First-principles data

Compound  Space group  Theory  Result
TiW2  Fd-3m  EAM (force field)  conventional cell volume 437.7 Å³; number of atoms in the cell 24
Na2HCl  R-3m  DFT (PBEsol)  conventional cell volume (hexagonal axes) 219.6 Å³; number of formula units Z 3
Tl6UO6  R-3  r2SCAN meta-GGA  conventional cell volume (hexagonal axes) 806.5 Å³; number of atoms in the cell 39
LiSr4Al3N6  Im-3m  r2SCAN meta-GGA  conventional cell volume 503.4 Å³; number of formula units Z 2